First-principles data

monoclinic intermetallic AgZnGa<sub>6</sub> [C2/m]
functional: r2SCAN
optical dielectric constant (real part, 633 nm): -32
imaginary relative permittivity (2nk) at 633 nm: 32

monoclinic molybdenum phosphide (Mo<sub>8</sub>P<sub>5</sub>) [Pm]
functional: r2SCAN
optical dielectric constant (real part, 633 nm): 4.1
imaginary relative permittivity (2nk) at 633 nm: 25

orthorhombic lanthanum nickel rhodium silicide (La<sub>3</sub>Ni<sub>2</sub>Rh<sub>2</sub>Si<sub>4</sub>) [Immm]
functional: r2SCAN
optical dielectric constant (real part, 633 nm): -0.40
imaginary relative permittivity (2nk) at 633 nm: 14

monoclinic Sn<sub>6</sub>As<sub>2</sub>TeSe<sub>3</sub> [C2/m]
functional: r2SCAN+rVV10
optical dielectric constant (real part, 633 nm): -6.9
imaginary relative permittivity (2nk) at 633 nm: 58

Zr4Pt2O [Fd-3m]
functional: r2SCAN
optical dielectric constant (real part, 633 nm): 5.0
imaginary relative permittivity (2nk) at 633 nm: 19

LaCu2Au4 [I4/mmm]
functional: r2SCAN
optical dielectric constant (real part, 633 nm): -8.4
imaginary relative permittivity (2nk) at 633 nm: 14

tetragonal intermetallic Y<sub>2</sub>AuZn<sub>7</sub> [P-4m2]
functional: r2SCAN
optical dielectric constant (real part, 633 nm): -11
imaginary relative permittivity (2nk) at 633 nm: 8.3

hexagonal terbium gold germanide (TbAuGe) [P6<sub>3</sub>mc]
functional: r2SCAN
optical dielectric constant (real part, 633 nm): 20
imaginary relative permittivity (2nk) at 633 nm: 42

hexagonal intermetallic Sc<sub>3</sub>Pt<sub>2</sub>Sn<sub>3</sub> [P-62m]
functional: r2SCAN
optical dielectric constant (real part, 633 nm): -0.12
imaginary relative permittivity (2nk) at 633 nm: 22

TiTa6W5 [Immm]
functional: r2SCAN
optical dielectric constant (real part, 633 nm): -1.2
imaginary relative permittivity (2nk) at 633 nm: 16

monoclinic AuSn<sub>4</sub>Te<sub>2</sub>Se [P2/m]
functional: r2SCAN+rVV10
optical dielectric constant (real part, 633 nm): -10
imaginary relative permittivity (2nk) at 633 nm: 30

Ba2Au4InSn3 [P-4m2]
functional: r2SCAN
optical dielectric constant (real part, 633 nm): -6.2
imaginary relative permittivity (2nk) at 633 nm: 18

tetragonal intermetallic Ti<sub>3</sub>Ga [I4/mmm]
functional: r2SCAN
optical dielectric constant (real part, 633 nm): 4.4
imaginary relative permittivity (2nk) at 633 nm: 26

orthorhombic Zr<sub>3</sub>NiPt<sub>2</sub>Ga<sub>2</sub>Al [Amm2]
functional: r2SCAN
optical dielectric constant (real part, 633 nm): 3.1
imaginary relative permittivity (2nk) at 633 nm: 28

cubic intermetallic MgCoIrGa [F-43m]
functional: r2SCAN
optical dielectric constant (real part, 633 nm): -10
imaginary relative permittivity (2nk) at 633 nm: 24

Lu [P63/mmc]
functional: r2SCAN
optical dielectric constant (real part, 633 nm): 3.6
imaginary relative permittivity (2nk) at 633 nm: 17